r2SCAN gives Hf2Zr4Ga3C3 in C2/c a minimum Hf–C interatomic distance of 2.26 angstrom, a minimum Zr–C interatomic distance of 2.30 angstrom and a minimum Hf–Ga interatomic distance of 2.92 angstrom. r2SCAN predicts that Li2CaMgCl6 in R3 has a minimum Li–Cl interatomic distance of 2.46 angstrom, a minimum Mg–Cl interatomic distance of 2.50 angstrom and a minimum Ca–Cl interatomic distance of 2.69 angstrom. r2SCAN gives Sc₂NiAu in P4/mmm a minimum Sc–Ni interatomic distance of 2.76 angstrom and a minimum Sc–Au interatomic distance of 2.91 angstrom. r2SCAN+rVV10 predicts that C₁₃H₁₃N₃O₄ in Pc has a minimum H–N interatomic distance of 1.02 angstrom, a minimum C–H interatomic distance of 1.08 angstrom, a minimum O–N interatomic distance of 1.23 angstrom, a minimum C–O interatomic distance of 1.25 angstrom, a minimum C–N interatomic distance of 1.33 angstrom and a C–C nearest-neighbor distance of 1.37 angstrom. r2SCAN predicts that YAg(CO₃)₂ in C2/c has a minimum C–O interatomic distance of 1.26 angstrom, a minimum Ag–O interatomic distance of 2.23 angstrom and a minimum Y–O interatomic distance of 2.24 angstrom. r2SCAN predicts that AgCuHgSiSe₄ in I-4 has a minimum Si–Se interatomic distance of 2.30 angstrom, a minimum Cu–Se interatomic distance of 2.41 angstrom, a minimum Ag–Se interatomic distance of 2.63 angstrom and a minimum Hg–Se interatomic distance of 2.72 angstrom. r2SCAN predicts that Pd₈AuSe₂ in Cm has a minimum Pd–Se interatomic distance of 2.50 angstrom and a minimum Pd–Au interatomic distance of 2.72 angstrom. r2SCAN+rVV10 gives RaPdCl₆ in R-3m a minimum Pd–Cl interatomic distance of 2.33 angstrom and a minimum Ra–Cl interatomic distance of 3.29 angstrom. r2SCAN gives La₂Pt₈B in Amm2 a minimum Pt–B interatomic distance of 2.10 angstrom, a Pt–Pt nearest-neighbor distance of 2.67 angstrom and a minimum La–Pt interatomic distance of 3.01 angstrom. r2SCAN+rVV10 predicts that Cs₄TlCl₆ in R-3 has a minimum Tl–Cl interatomic distance of 2.63 angstrom and a minimum Cs–Cl interatomic distance of 3.36 angstrom. r2SCAN predicts that ZrCoIn₅ in P4/mmm has a minimum Co–In interatomic distance of 2.66 angstrom, an In–In nearest-neighbor distance of 2.89 angstrom and a minimum Zr–In interatomic distance of 3.14 angstrom. r2SCAN predicts that Cu₂Au₃Zn₄ in C2/m has a minimum Au–Zn interatomic distance of 2.64 angstrom, a minimum Cu–Au interatomic distance of 2.68 angstrom and a minimum Cu–Zn interatomic distance of 2.68 angstrom.